First-principles data

Crystal & Symmetry & Functional & Result \\
\hline
Sc-W-Mn compound Sc$_3$WMn$_8$ & P1, triclinic & r2SCAN & intraband plasma frequency 1.07 eV; Fermi velocity v$_F$ (rms) 0.96 ×10⁵ m/s; resistivity–mean free path product (ρλ) 44.7 ×10⁻¹⁶ Ω m²; minimum plasma frequency 0.91 eV; ħω_p (max) 1.19 eV; product of resistivity and electron mean free path along the most favourable axis 38.3 ×10⁻¹⁶ Ω m² \\
CuMnSe4 & P21/c & r2SCAN & intraband plasma frequency 2.65 eV; Fermi velocity v$_F$ (rms) 4.03 ×10⁵ m/s; resistivity–mean free path product (ρλ) 28.8 ×10⁻¹⁶ Ω m²; minimum plasma frequency 2.48 eV; ħω_p (max) 2.73 eV; product of resistivity and electron mean free path along the most favourable axis 27.0 ×10⁻¹⁶ Ω m² \\
scandium oxide (ScO) & P6$_3$/m, hexagonal & r2SCAN & intraband plasma frequency 2.05 eV; Fermi velocity v$_F$ (rms) 4.27 ×10⁵ m/s; resistivity–mean free path product (ρλ) 50.5 ×10⁻¹⁶ Ω m²; minimum plasma frequency 0.89 eV; ħω_p (max) 3.32 eV; product of resistivity and electron mean free path along the most favourable axis 19.3 ×10⁻¹⁶ Ω m² \\
sodium strontium gadolinium fluoride (Na$_2$SrGdF$_8$) & I-4m2, tetragonal & r2SCAN & intraband plasma frequency 1.07 eV; Fermi velocity v$_F$ (rms) 0.99 ×10⁵ m/s; resistivity–mean free path product (ρλ) 46.9 ×10⁻¹⁶ Ω m²; minimum plasma frequency 0.56 eV; ħω_p (max) 1.24 eV; product of resistivity and electron mean free path along the most favourable axis 35.7 ×10⁻¹⁶ Ω m² \\
Zr-Pd-Au compound ZrPdAu & I4mm, tetragonal & r2SCAN & intraband plasma frequency 4.38 eV; Fermi velocity v$_F$ (rms) 5.89 ×10⁵ m/s; resistivity–mean free path product (ρλ) 15.6 ×10⁻¹⁶ Ω m²; minimum plasma frequency 4.03 eV; ħω_p (max) 4.55 eV; product of resistivity and electron mean free path along the most favourable axis 15.0 ×10⁻¹⁶ Ω m² \\
calcium iridium gallium silicide (CaIr$_2$GaSi) & P4/nmm, tetragonal & r2SCAN & intraband plasma frequency 4.24 eV; Fermi velocity v$_F$ (rms) 6.45 ×10⁵ m/s; resistivity–mean free path product (ρλ) 18.0 ×10⁻¹⁶ Ω m²; minimum plasma frequency 3.91 eV; ħω_p (max) 4.39 eV; product of resistivity and electron mean free path along the most favourable axis 16.4 ×10⁻¹⁶ Ω m² \\
barium gallium aluminum silicide (Ba$_2$GaAl$_4$Si$_3$) & P-4m2, tetragonal & r2SCAN & intraband plasma frequency 5.00 eV; Fermi velocity v$_F$ (rms) 8.06 ×10⁵ m/s; resistivity–mean free path product (ρλ) 17.7 ×10⁻¹⁶ Ω m²; minimum plasma frequency 1.54 eV; ħω_p (max) 6.02 eV; product of resistivity and electron mean free path along the most favourable axis 12.5 ×10⁻¹⁶ Ω m² \\
Sc-Zr-Fe compound Sc$_3$Zr$_2$Fe$_2$ & C2/m, monoclinic & r2SCAN & intraband plasma frequency 1.81 eV; Fermi velocity v$_F$ (rms) 1.73 ×10⁵ m/s; resistivity–mean free path product (ρλ) 28.8 ×10⁻¹⁶ Ω m²; minimum plasma frequency 1.49 eV; ħω_p (max) 2.15 eV; product of resistivity and electron mean free path along the most favourable axis 21.2 ×10⁻¹⁶ Ω m² \\
Ba-Pd compound Ba$_5$Pd$_2$ & C2/c, monoclinic & r2SCAN & intraband plasma frequency 1.31 eV; Fermi velocity v$_F$ (rms) 2.17 ×10⁵ m/s; resistivity–mean free path product (ρλ) 67.4 ×10⁻¹⁶ Ω m²; minimum plasma frequency 1.20 eV; ħω_p (max) 1.38 eV; product of resistivity and electron mean free path along the most favourable axis 62.1 ×10⁻¹⁶ Ω m² \\
BaAgVTe3 & P21/m & r2SCAN+rVV10 & intraband plasma frequency 0.98 eV; Fermi velocity v$_F$ (rms) 1.70 ×10⁵ m/s; resistivity–mean free path product (ρλ) 103 ×10⁻¹⁶ Ω m²; minimum plasma frequency 0.55 eV; ħω_p (max) 1.40 eV; product of resistivity and electron mean free path along the most favourable axis 55.7 ×10⁻¹⁶ Ω m² \\
Mg-Cu compound Mg$_3$Cu$_2$ & P4/mbm, tetragonal & r2SCAN & intraband plasma frequency 6.01 eV; Fermi velocity v$_F$ (rms) 9.34 ×10⁵ m/s; resistivity–mean free path product (ρλ) 13.8 ×10⁻¹⁶ Ω m²; minimum plasma frequency 5.94 eV; ħω_p (max) 6.14 eV; product of resistivity and electron mean free path along the most favourable axis 12.5 ×10⁻¹⁶ Ω m² \\
Sr2Pt4CuSn3 & P-4m2 & r2SCAN & intraband plasma frequency 4.65 eV; Fermi velocity v$_F$ (rms) 6.35 ×10⁵ m/s; resistivity–mean free path product (ρλ) 14.8 ×10⁻¹⁶ Ω m²; minimum plasma frequency 3.51 eV; ħω_p (max) 5.12 eV; product of resistivity and electron mean free path along the most favourable axis 12.0 ×10⁻¹⁶ Ω m² \\
Zr-Zn-Al compound Zr$_2$Zn$_{16}$Al & R3m, rhombohedral & r2SCAN & intraband plasma frequency 3.83 eV; Fermi velocity v$_F$ (rms) 5.99 ×10⁵ m/s; resistivity–mean free path product (ρλ) 21.2 ×10⁻¹⁶ Ω m²; minimum plasma frequency 3.64 eV; ħω_p (max) 4.19 eV; product of resistivity and electron mean free path along the most favourable axis 19.1 ×10⁻¹⁶ Ω m² \\
Sc-Co-Sn compound Sc$_3$Co$_2$Sn$_4$ & C2/m, monoclinic & r2SCAN & intraband plasma frequency 2.09 eV; Fermi velocity v$_F$ (rms) 2.75 ×10⁵ m/s; resistivity–mean free path product (ρλ) 33.8 ×10⁻¹⁶ Ω m²; minimum plasma frequency 1.88 eV; ħω_p (max) 2.40 eV; product of resistivity and electron mean free path along the most favourable axis 26.7 ×10⁻¹⁶ Ω m² \\
Sr2Au3Al & Pmm2 & r2SCAN & intraband plasma frequency 4.57 eV; Fermi velocity v$_F$ (rms) 5.92 ×10⁵ m/s; resistivity–mean free path product (ρλ) 15.8 ×10⁻¹⁶ Ω m²; minimum plasma frequency 3.73 eV; ħω_p (max) 5.03 eV; product of resistivity and electron mean free path along the most favourable axis 13.5 ×10⁻¹⁶ Ω m² \\
calcium yttrium telluride (CaYTe$_2$) & R-3m, rhombohedral & r2SCAN+rVV10 & intraband plasma frequency 3.94 eV; Fermi velocity v$_F$ (rms) 6.50 ×10⁵ m/s; resistivity–mean free path product (ρλ) 21.5 ×10⁻¹⁶ Ω m²; minimum plasma frequency 3.32 eV; ħω_p (max) 4.21 eV; product of resistivity and electron mean free path along the most favourable axis 19.0 ×10⁻¹⁶ Ω m² \\
V-Cr-Al compound VCrAl & P3m1, trigonal & r2SCAN & intraband plasma frequency 2.57 eV; Fermi velocity v$_F$ (rms) 3.01 ×10⁵ m/s; resistivity–mean free path product (ρλ) 24.8 ×10⁻¹⁶ Ω m²; minimum plasma frequency 2.51 eV; ħω_p (max) 2.59 eV; product of resistivity and electron mean free path along the most favourable axis 20.6 ×10⁻¹⁶ Ω m² \\
Mg-Hf-In compound Mg$_4$HfIn$_7$ & P-3m1, trigonal & r2SCAN & intraband plasma frequency 5.91 eV; Fermi velocity v$_F$ (rms) 8.24 ×10⁵ m/s; resistivity–mean free path product (ρλ) 13.3 ×10⁻¹⁶ Ω m²; minimum plasma frequency 2.99 eV; ħω_p (max) 6.92 eV; product of resistivity and electron mean free path along the most favourable axis 10.5 ×10⁻¹⁶ Ω m² \\
Ta-W-Fe compound TaWFe$_4$ & F-43m, cubic & r2SCAN & intraband plasma frequency 3.22 eV; Fermi velocity v$_F$ (rms) 3.32 ×10⁵ m/s; resistivity–mean free path product (ρλ) 16.4 ×10⁻¹⁶ Ω m²; degree of spin polarization of the current -47 % \\
V-Fe-Al compound V$_5$Fe$_6$Al & Immm, orthorhombic & r2SCAN & intraband plasma frequency 3.34 eV; Fermi velocity v$_F$ (rms) 2.39 ×10⁵ m/s; resistivity–mean free path product (ρλ) 12.4 ×10⁻¹⁶ Ω m²; minimum plasma frequency 2.84 eV; ħω_p (max) 3.76 eV; product of resistivity and electron mean free path along the most favourable axis 10.6 ×10⁻¹⁶ Ω m² \\
Sr2CuAu & P21/m & r2SCAN & intraband plasma frequency 4.11 eV; Fermi velocity v$_F$ (rms) 5.62 ×10⁵ m/s; resistivity–mean free path product (ρλ) 17.7 ×10⁻¹⁶ Ω m²; minimum plasma frequency 3.25 eV; ħω_p (max) 4.93 eV; product of resistivity and electron mean free path along the most favourable axis 13.1 ×10⁻¹⁶ Ω m² \\
barium calcium platinum oxide (Ba$_3$CaPt$_2$O$_9$) & C2/c, monoclinic & r2SCAN & intraband plasma frequency 0.70 eV; Fermi velocity v$_F$ (rms) 0.84 ×10⁵ m/s; resistivity–mean free path product (ρλ) 93.3 ×10⁻¹⁶ Ω m²; minimum plasma frequency 0.47 eV; ħω_p (max) 1.01 eV; product of resistivity and electron mean free path along the most favourable axis 49.4 ×10⁻¹⁶ Ω m² \\
manganese palladium gallium antimonide (Mn$_2$Pd$_4$GaSb) & R-3m, rhombohedral & r2SCAN & intraband plasma frequency 4.77 eV; Fermi velocity v$_F$ (rms) 5.92 ×10⁵ m/s; resistivity–mean free path product (ρλ) 14.0 ×10⁻¹⁶ Ω m²; minimum plasma frequency 3.73 eV; ħω_p (max) 5.21 eV; product of resistivity and electron mean free path along the most favourable axis 12.2 ×10⁻¹⁶ Ω m² \\
MgRh6Sb4 & P-6m2 & r2SCAN & intraband plasma frequency 3.01 eV; Fermi velocity v$_F$ (rms) 3.66 ×10⁵ m/s; resistivity–mean free path product (ρλ) 23.2 ×10⁻¹⁶ Ω m²; minimum plasma frequency 2.85 eV; ħω_p (max) 3.30 eV; product of resistivity and electron mean free path along the most favourable axis 19.5 ×10⁻¹⁶ Ω m² \\
La-Pd-Sn compound LaPd$_5$Sn & P4/mmm, tetragonal & r2SCAN & intraband plasma frequency 3.95 eV; Fermi velocity v$_F$ (rms) 8.50 ×10⁵ m/s; resistivity–mean free path product (ρλ) 27.5 ×10⁻¹⁶ Ω m²; minimum plasma frequency 3.57 eV; ħω_p (max) 4.12 eV; product of resistivity and electron mean free path along the most favourable axis 25.1 ×10⁻¹⁶ Ω m² \\
Hf-Ir-Cu compound Hf$_4$Ir$_2$Cu$_3$ & P-3m1, trigonal & r2SCAN & intraband plasma frequency 3.54 eV; Fermi velocity v$_F$ (rms) 4.00 ×10⁵ m/s; resistivity–mean free path product (ρλ) 16.5 ×10⁻¹⁶ Ω m²; minimum plasma frequency 2.71 eV; ħω_p (max) 3.89 eV; product of resistivity and electron mean free path along the most favourable axis 14.3 ×10⁻¹⁶ Ω m² \\
Li-Sr-Ga compound LiSrGa & I4/mmm, tetragonal & r2SCAN & intraband plasma frequency 3.17 eV; Fermi velocity v$_F$ (rms) 5.57 ×10⁵ m/s; resistivity–mean free path product (ρλ) 28.4 ×10⁻¹⁶ Ω m²; minimum plasma frequency 1.47 eV; ħω_p (max) 3.74 eV; product of resistivity and electron mean free path along the most favourable axis 20.6 ×10⁻¹⁶ Ω m² \\
yttrium scandium antimonide (Y$_3$ScSb$_2$) & Immm, orthorhombic & r2SCAN+rVV10 & intraband plasma frequency 2.84 eV; Fermi velocity v$_F$ (rms) 3.03 ×10⁵ m/s; resistivity–mean free path product (ρλ) 20.6 ×10⁻¹⁶ Ω m²; minimum plasma frequency 2.22 eV; ħω_p (max) 3.30 eV; product of resistivity and electron mean free path along the most favourable axis 15.6 ×10⁻¹⁶ Ω m² \\
Y6AgS4 & Cmcm & r2SCAN & intraband plasma frequency 2.61 eV; Fermi velocity v$_F$ (rms) 3.48 ×10⁵ m/s; resistivity–mean free path product (ρλ) 28.0 ×10⁻¹⁶ Ω m²; minimum plasma frequency 1.88 eV; ħω_p (max) 3.06 eV; product of resistivity and electron mean free path along the most favourable axis 20.9 ×10⁻¹⁶ Ω m² \\
Zr-Nb-Al compound Zr$_3$NbAl$_2$ & P-3m1, trigonal & r2SCAN & intraband plasma frequency 2.96 eV; Fermi velocity v$_F$ (rms) 3.02 ×10⁵ m/s; resistivity–mean free path product (ρλ) 18.0 ×10⁻¹⁶ Ω m²; minimum plasma frequency 2.60 eV; ħω_p (max) 3.57 eV; product of resistivity and electron mean free path along the most favourable axis 12.7 ×10⁻¹⁶ Ω m² \\
nickel aluminum germanide (Ni$_8$AlGe$_2$) & C2/m, monoclinic & r2SCAN & intraband plasma frequency 4.09 eV; Fermi velocity v$_F$ (rms) 3.15 ×10⁵ m/s; resistivity–mean free path product (ρλ) 10.2 ×10⁻¹⁶ Ω m²; minimum plasma frequency 3.82 eV; ħω_p (max) 4.33 eV; product of resistivity and electron mean free path along the most favourable axis 9.20 ×10⁻¹⁶ Ω m² \\
manganese palladium copper antimonide (Mn$_2$PdCuSb$_2$) & R3m, rhombohedral & r2SCAN & intraband plasma frequency 4.46 eV; Fermi velocity v$_F$ (rms) 8.80 ×10⁵ m/s; resistivity–mean free path product (ρλ) 22.7 ×10⁻¹⁶ Ω m²; minimum plasma frequency 4.40 eV; ħω_p (max) 4.48 eV; product of resistivity and electron mean free path along the most favourable axis 22.0 ×10⁻¹⁶ Ω m² \\